AgCu2SbTe4 [I-42m], As substituting for Te, 1 in 20 / GGA-PBEsol / density of states within about 0.4 eV of the Fermi level 0.370 states/eV per atom
Ti2V2Mn [I4/mmm] / r²SCAN / density of states within about 0.4 eV of the Fermi level 1.161 states/eV per atom
BaLaAl2O6 [Fm-3m], neutral La vacancy, 40-atom cell / MS-B86bl / density of states within about 0.4 eV of the Fermi level 0.749 states/eV per atom
Pu2InGe [P4/mmm] / WC (remark: not the ground state) / density of states within about 0.4 eV of the Fermi level 2.301 states/eV per atom / largest spin moment on one atom 4.911 μB
Sr3LaTa2Fe2O12 [P1], spins ferromagnetic / r²SCAN / density of states within about 0.4 eV of the Fermi level 0.159 states/eV per atom / spin polarisation near the Fermi level -100 % / largest spin moment on one atom 3.843 μB
Ti8CN4 [R-3m], neutral vacancy on the nitrogen sublattice (V_N) (site 1 of 2), 26-atom cell / HSEsol / density of states within about 0.4 eV of the Fermi level 0.454 states/eV per atom
LaGaAl3 [Fmm2] / HSE / density of states within about 0.4 eV of the Fermi level 0.398 states/eV per atom
Mg3PdAu5Zn3 [Imm2], +1% uniaxial strain along [100] / r²SCAN / density of states within about 0.4 eV of the Fermi level 0.249 states/eV per atom / energy relative to the unstrained cell 0.496 meV/atom / uniaxial stress, positive in tension 0.600 GPa